Calculations on monoclinic Ru3Ge4 (C2/m, no. 12) with MACE-MPA-0 (machine-learned potential) yield a unit cell volume (Z = 2) of 234.0 Å³.

Calculations on Hf2ZrTiO8 (C222) with PBEsol+U yield a unit cell volume of 321.2 Å³, a number of atoms in the cell of 24 and a volume per atom of 13.38 Å³.